First-principles data

With r2SCAN+SOC, we obtain for AlGaSe3 (space group Cc) an E_mix (ref. Ga2Se3 and Al2Se3, both I41md) of 2.475 meV/atom.